Calculated properties

Q: What does PBE give for AlSb (F-43m)?
A: The unit-cell volume (Z = 4) is 244.2 Å³.

Task: estimate the PBE result for PtPd2Hg (C2/m).
Answer: unit cell volume 133.3 Å³ and number of atoms in the cell 8

Q: What does r2SCAN give for Ti2TaSn2C2 (R-3m)?
A: The cell volume V (hexagonal axes) is 316.5 Å³ and the number of atoms in the cell is 21.

Task: estimate the WC result for zinc-blende HgSe (F-43m).
Answer: cell volume (Z = 4) 238.2 Å³ and volume per atom 29.78 Å³

Task: estimate the LAK result for NaOsO3 (Pnma).
Answer: unit cell volume (20 atoms) 219.4 Å³

Task: estimate the r2SCAN result for GaB4P5 (R3m).
Answer: cell volume (hexagonal axes, Z = 3) 394.9 Å³

Q: What does HSE06 give for SrCd2YTe4 (P2/m)?
A: The unit cell volume is 257.3 Å³, the number of atoms in the cell is 8 and the volume per atom is 32.17 Å³.

Q: What does r2SCAN give for CsK2CdH5 (I4/mcm)?
A: The unit cell volume is 742.7 Å³, the number of atoms in the cell is 36 and the volume per atom is 20.63 Å³.

Q: What does r2SCAN give for Mg8Ga11Sn8As27 (I-4)?
A: The unit cell volume is 2768 Å³ and the number of formula units Z is 2.

Q: What does BLYP give for Ca3GaAsO3 (P6_3/mmc)?
A: The volume of the unit cell (16 atoms) is 344.9 Å³ and the volume per atom is 21.56 Å³.

Q: What does PBEsol give for inverse spinel Mg2SnO4 (Imma)?
A: The unit-cell volume (Z = 4) is 324.9 Å³.

Q: What does r2SCAN+D3(BJ)-ATM give for Au4In3Sb (Pmm2)?
A: The volume of the unit cell (8 atoms) is 170.0 Å³.

Q: What does HSE06 give for Cu2S (Pn-3m)?
A: The volume of the unit cell is 123.1 Å³ and the number of formula units Z is 2.

Task: estimate the HSE06 result for Ca2TiO4 (Fd-3m).
Answer: conventional cell volume 750.4 Å³ and number of atoms in the cell 56

Task: estimate the r2SCAN+rVV10 result for C8H10KNO6S (P-1).
Answer: unit cell volume (54 atoms) 539.5 Å³

Q: What does PET-OMat-S+D3(BJ) (machine-learned potential) give for InAl5AsSb5 (P3m1)?
A: The cell volume is 348.0 Å³ and the number of atoms in the cell is 12.